First-principles data

Crystal; Space group; Theory; Result
orthorhombic Cu4Er3Ge4; Immm, orthorhombic; r2SCAN; "unit-cell volume (Z = 2) 374.4 Å³; volume per atom 17.02 Å³"
yellow ClIn; -; PBE0; "unit-cell volume 1972 Å³; number of formula units Z 32"
monoclinic Cs3O18Sb5Zn4; C2, monoclinic; r2SCAN+rVV10; unit-cell volume (60 atoms) 1046 Å³
rhombohedral AuBi2K2Rb3; R-3m, rhombohedral; r2SCAN+rVV10; "unit-cell volume (hexagonal axes) 945.8 Å³; number of atoms in the cell 24"
hexagonal AsCaInO; P6_3mc, hexagonal; r2SCAN+D3(BJ)-ATM; unit-cell volume (8 atoms) 168.1 Å³
β-B2HfO5; -; PBEsol, at 300 K with vibrations, on the crystal relaxed again in that; "unit-cell volume (Z = 4) 273.6 Å³; volume per atom 8.550 Å³"
monoclinic Nb3NiSi3; C2/m, monoclinic; r2SCAN; unit-cell volume (Z = 4) 415.5 Å³
tetragonal LaSc; P4/mmm, tetragonal; MACE-MPA-0 (machine-learned potential); unit-cell volume (Z = 1) 61.80 Å³
cubic BeSe4Zn3; P-43m, cubic; PBEsol; "unit-cell volume 166.8 Å³; number of atoms in the cell 8; volume per atom 20.85 Å³"
monoclinic Bi4Ca4Cl3IO8; Cm, monoclinic; HSE06; "unit-cell volume 800.1 Å³; number of atoms in the cell 40; volume per atom 20.00 Å³"
trigonal AgMg7Pd2; P3m1, trigonal; PBEsol; unit-cell volume (Z = 1) 199.6 Å³
cubic CaSi2; P4_132, cubic; PET-OMAD-S (machine-learned potential); "unit-cell volume 252.8 Å³; number of formula units Z 4; volume per atom 21.06 Å³"
monoclinic Br3ClH8Li4O4; Pm, monoclinic; PBEsol; "unit-cell volume 237.2 Å³; number of formula units Z 1"
Na2SnZrSe2S2; P2/m; r2SCAN; unit-cell volume (8 atoms) 188.2 Å³
Lu2Ru2GeSi; Pmn21; PBE; "unit-cell volume 212.9 Å³; number of formula units Z 2"
orthorhombic CuLuO3; Pnma, orthorhombic; HSE06; "unit-cell volume 219.6 Å³; number of formula units Z 4"
Ga5N2PAs2; R3m; PBEsol; unit-cell volume (hexagonal axes, 30 atoms) 521.1 Å³
Ta4ReWMn2; Pmm2; AM05; "unit-cell volume (Z = 1) 120.6 Å³; volume per atom 15.07 Å³"
trigonal H2ILa; P-3m1, trigonal; r2SCAN+D3(BJ); "unit-cell volume 166.4 Å³; number of atoms in the cell 8"
YInHfTe5; Pnma; r2SCAN+rVV10; "unit-cell volume 1069 Å³; number of atoms in the cell 32"
tetragonal O5V4; I4/m, tetragonal; r2SCAN; "unit-cell volume (18 atoms) 179.1 Å³; volume per atom 9.950 Å³"
rhombohedral Ba2Pt; R-3m, rhombohedral; r2SCAN; "unit-cell volume (hexagonal axes, Z = 3) 412.2 Å³; volume per atom 45.80 Å³"
monoclinic BrCl7P2; Cm, monoclinic; r2SCAN+D4; "unit-cell volume 610.2 Å³; number of formula units Z 2"
hexagonal Ba2LaN2; P6_3/mmc, hexagonal; r2SCAN+rVV10; "unit-cell volume 271.6 Å³; number of formula units Z 2"
tetragonal ILuO; P4/nmm, tetragonal; MACE-MPA-0+D3(BJ) (machine-learned potential); "unit-cell volume 131.2 Å³; number of formula units Z 2; volume per atom 21.87 Å³"
orthorhombic Au2Br5Cs2F; Fmm2, orthorhombic; PBE; unit-cell volume (40 atoms) 1428 Å³
monoclinic AgCr2CuO4; C2/m, monoclinic; LDA; unit-cell volume (16 atoms) 173.8 Å³
monoclinic AlAsGa2In2P4; Cm, monoclinic; PBEsol; "unit-cell volume 451.8 Å³; number of formula units Z 2"
OsGe2; Cmce; r2SCAN+rVV10; "unit-cell volume 759.8 Å³; number of atoms in the cell 48; volume per atom 15.83 Å³"
tetragonal Fe6PtSi; P4/mmm, tetragonal; MACE-MPA-0 (machine-learned potential); "unit-cell volume (Z = 1) 97.33 Å³; volume per atom 12.17 Å³"
orthorhombic B4NP3; Imm2, orthorhombic; GFN1-xTB (tight binding); "unit-cell volume 224.9 Å³; number of formula units Z 2"
tetragonal AsInS4; I-4, tetragonal; HSEsol; "unit-cell volume 305.4 Å³; number of atoms in the cell 12; volume per atom 25.45 Å³"